Simulation summary

r2SCAN gives cubic Zn2AuSc (F-43m, no. 216) a V/N of 16.5 Å³/atom.
r2SCAN gives PrGeSi (Imma) a 5d-projected electron count per Pr site in the occupied bands of 2.3, an occupied Pr 5d band centre relative to EF of -2.69 eV, a 4s-projected electron count per Ge site in the occupied bands of 1.4, an occupied Ge 4s band centre relative to EF of -8.76 eV, a 4p-projected electron count per Ge site in the occupied bands of 2.7 and an occupied Ge 4p band centre relative to EF of -3.54 eV.
r2SCAN gives SrYb2(PO4)2·2H2O (C2/m) a DOS at the Fermi level of 0.17 per eV per atom.
r2SCAN predicts that iron aluminate spinel has a largest site-resolved magnetic moment of 3.24 μ_B, a volume magnetization μ0M of 0.00 T and an energy of the lowest non-ferromagnetic order relative to the ferromagnetic state of -24.6 meV per magnetic atom.
r2SCAN gives monoclinic PtMn3S6 (C2/m, no. 12) a formation enthalpy of -0.74 eV atom⁻¹.
r2SCAN gives Ir2B (R-3m) (no spin) a V/N of 12.0 Å³/atom.
r2SCAN+rVV10 predicts that rhombohedral Zr3InF13 (R-3m, no. 166) has a shear modulus of elasticity of 23.9 GPa and an elastic modulus (E) of 60.1 GPa.
r2SCAN gives Sr3Ru2O9 (P-1) an incompressibility of 49 GPa.
HSE12+SOC predicts that monoclinic Be2CsI5 (C2, no. 5) has a CBM effective mass of 0.42 m_0.
r2SCAN gives tetragonal Zn2SnMg2Te5 (I-4m2, no. 119) a hole effective mass (harmonic mean over directions) of 0.904 m_0.
HSE06 gives Te vacancy in ZnAl2Te4 (I-4) a (0/2+) defect level above the top of the valence band of 0.66 eV, a (0/2+) defect level below the bottom of the conduction band of 1.78 eV, a (2−/0) defect level above the top of the valence band of 1.73 eV and a (2−/0) defect level below the bottom of the conduction band of 0.71 eV.
r2SCAN with HSE06 band edges predicts that V3Co/a-HfO2 (remark: a learned potential made the glass; doubtful) has a p-type Schottky barrier height of 4.066 eV.
HSE06+SOC gives holes in YSiTe3 (P-31m) a Seebeck coefficient S at T = 900 K and doping concentration 1e+18 cm⁻³ of 649 μV K⁻¹, a Seebeck coefficient S at T = 900 K and doping concentration 1e+19 cm⁻³ of 462 μV K⁻¹, a Seebeck coefficient S at T = 900 K and doping concentration 1e+20 cm⁻³ of 269 μV K⁻¹ and a Seebeck coefficient S at T = 900 K and doping concentration 1e+21 cm⁻³ of 104 μV K⁻¹.
r2SCAN+U gives Sr4Cu2O7 (C2/m) an area-weighted mean surface energy from the Wulff construction of 0.74 J/m², a Wulff area ratio A_{hkl}/A_total for the dominant form of 47 %, a flatness of the Wulff construction of 1.148, an elongation of the equilibrium morphology of 1.06 and a 5 nm particle formation energy of -2.082 eV atom⁻¹.
r2SCAN+U+rVV10 predicts that CoMnO4 (C2/m) has a bulk/shear modulus ratio of 1.67, a longitudinal elastic wave velocity (vl) of 5.34 km s⁻¹, a transverse speed of sound of 3.08 km s⁻¹, an average sound velocity of 3.42 km s⁻¹, a Debye temperature (ΘD) of 470 K and a minimum phonon thermal conductivity of 1.4 W/mK.
HSE06 gives the neutral Rh vacancy (V_Rh) (next to 4 Mg, 6 Rh and 4 Ti) in tetragonal Rh3Ti2Mg (P4/mmm, no. 123) (24-atom cell, from the pure elements) (remark: doubtful: it includes the strain energy of another functional's geometry) a defect formation enthalpy ΔHf of 2.75 eV.
PBEsol gives monoclinic dibarium trisilicate (Ba2Si3O8) (P2_1, no. 4) (+0.75% biaxial strain in the (001) plane) (remark: without LO-TO splitting) an ω_max(Γ) of 1130 1/cm.
r2SCAN predicts that Zr2AuZn3 (Fmmm) has a Bader volume averaged over Zr sites of 15.2 Å³, a Bader volume averaged over Au sites of 24.2 Å³ and a Bader volume averaged over Zn sites of 16.6 Å³.
r2SCAN gives the (30-32) facet of beta-Pd2As an electron work function of 4.75 eV.
r2SCAN+rVV10 gives Cr(110) on Ta2Si(112) (CuAl2 structure) a work of separation W_sep of 4.07 J/m², a Wad (capped at 2γ_metal) of 4.07 J/m², a contact angle (CA) of 73 ° and an interface spacing of 2.04 angstrom.
r2SCAN+rVV10 gives Ag (110) [Fm-3m] on Ag2O (110) [Pn-3m] a shortest nearest-neighbour distance across the interface of 2.26 angstrom and an interface dipole Δ of -0.825 eV.
r2SCAN predicts that tetragonal NiMgLi2 (P4mm, no. 99) has a V/N of 15.9 Å³/atom.
r2SCAN gives tetragonal Sn2Y4N (I4/mmm, no. 139) a V/N of 25.1 Å³/atom.
r2SCAN gives monoclinic RuAmMgSrO6 (Pc, no. 7) an Am atomic magnetic moment μ(Am) of 5.32 μ_B and a Ru atomic magnetic moment μ(Ru) of -1.49 μ_B.
HSE06+SOC gives trigonal Mo2WTe4Se2 (P3m1, no. 156) an intrinsic σ/τ at 600 K of 0.0066 ×10¹⁸ per Ω m s and an intrinsic σ/τ at 900 K of 0.11 ×10¹⁸ per Ω m s.
r2SCAN predicts that tetragonal Sn3PtMg4 (P4/mmm, no. 123) has a mean atoms-in-molecules (AIM) charge on Mg of 1.52 e, a mean atoms-in-molecules (AIM) charge on Pt of -2.20 e and a mean atoms-in-molecules (AIM) charge on Sn of -1.29 e.
r2SCAN+rVV10 predicts that monoclinic PbTl2Rb2Cl6 (C2/m, no. 12) has a ΔE(VB1–VB2) of 0.39 eV.
rev-vdW-DF2 predicts that Hf2PtSe4TeS (Cm) has a formation enthalpy of -0.98 eV atom⁻¹.
r2SCAN predicts that trigonal Bi2CaO6 (P-31m, no. 162) has a single-axis rms displacement u_rms (Ca, 0 K) of 0.049 angstrom, a single-axis rms displacement u_rms (Bi, 0 K) of 0.029 angstrom and a single-axis rms displacement u_rms (O, 0 K) of 0.058 angstrom.
r2SCAN+rVV10 predicts that BaWO4 (101) [I4_1/a] on TaON (100) [P2_1/c] has a work of separation W_sep of 0.481 J/m², a shortest nearest-neighbour distance across the interface of 2.02 angstrom and an interface dipole Δ of -2.02 eV.
r2SCAN gives orthorhombic GaV6Ti (Amm2, no. 38) a bulk resistivity times mean free path along the axis where the product is largest of 20.0 ×10⁻¹⁶ Ω m².
r2SCAN+U gives monoclinic FeAgGe2O6 (C2/c, no. 15) a shear modulus of elasticity of 49.7 GPa, an elastic modulus (E) of 130 GPa, a negative ratio of transverse to axial strain of 0.31, a mass per unit volume of 5.56 g/cm^3, an incompressibility K of 111 GPa and an elastic anisotropy (universal index) of 0.20.